First-principles data

r2SCAN+rVV10 gives Sc2Ba2Ge2O in I4/mmm a net moment of 0.00 μB/formula unit.
r2SCAN+rVV10 gives BaRbPS4 in Pnma a net magnetic moment of 0.00 μB/formula unit.
optB88-vdW predicts that L12 AlZr3 has a magnetic moment of 0.00 μB/formula unit.
PBEsol+SOC gives Ni4In in Imma (remark: another spin order may be lower) a total spin moment per formula unit of 0.87 μB.
DFT (PBEsol) predicts that Zn3Ni2CoZr3 in P-62m has a net moment per formula unit of 0.26 μB.
DFT (r2SCAN) gives Ti2MnS6 in P-3m1 (remark: the magnetic order is undecided) a total magnetization of 3.00 μB per formula unit.
hybrid DFT (HSE06) predicts that RbBaCuC4 in I4mm has a total spin moment of 0.00 μB/formula unit.
DFT (PBEsol) gives GaMnGe in I4/mmm a net moment of 1.66 μB/formula unit.
r2SCAN+rVV10 gives Pa2GeO6 in Cc a net magnetic moment of 0.00 μB per formula unit.
DFT (r2SCAN) gives LiSbSi2O6 in Pbcn a magnetic moment per formula unit of 0.00 μB.
DFT (PBEsol) predicts that Pd4NiPt5 in P4/mmm (remark: another spin order may be lower) has a net magnetic moment of 1.46 μB/formula unit.
DFT (r2SCAN) predicts that Nb2RaO6 in Pbam has a net magnetic moment of 0.00 μB per formula unit.
DFT (r2SCAN) predicts that AlB2-type YB2 has a magnetic moment of 0.00 μB per formula unit.
RPBE predicts that AlCo2Ce2As in P4mm (remark: another spin order may be lower) has a magnetic moment of 2.44 μB per formula unit.
r2SCAN+U predicts that O'3-NaNiO2 in C2/m has a net magnetic moment per f.u. of 0.00 μB.
hybrid DFT (HSE06) gives NbTi3La3Ba2O15 in P3c1 a net magnetic moment of 0.00 μB/formula unit.